DFT results

At the r2SCAN level, WTe8Se7O32 [P1] shows a density of 4.88 g/cm³, an energy above competing phases of 68 meV/atom and a cohesive energy of 3.76 eV/atom.
According to r2SCAN, GaCu2Na [#166] has a density of 4.62 g/cm³, a cohesive energy of 2.96 eV/atom and a states at Fermi level of 0.347 per eV per atom.
At the HSE06 level, Pb5Ge2S5Se2 [R3m] shows a density of 6.942 g/cm³, a mean distance to the nearest neighbour of 2.826 Å, a lattice constant a of 4.134 Å, a lattice constant c of 72.72 Å and a mean distance from the Ge site to its 6 nearest neighbours of 2.856 Å.
At the r²SCAN+rVV10 level, a-Ge39Sb27Se34 (remark: a learned potential made the glass) shows a density of 5.252 g/cm³, a Young's modulus of 34.955 GPa, a mean coordination of 3.137, a mean bond length of 2.584 Å and a formation energy of -0.028 eV/atom.